DFT results

Crystal	Symmetry	Theory	Remark	Result
LiLa<sub>2</sub>RuO<sub>6</sub>	C2/m	HSEsol	not the ground state	compression modulus 124 GPa
Ba<sub>3</sub>Pd<sub>2</sub>Zn<sub>4</sub>	C2/m	r2SCAN	-	hyperbolic bandwidth 0.00 eV; average imaginary part of the interband relative permittivity (800–2500 nm) 29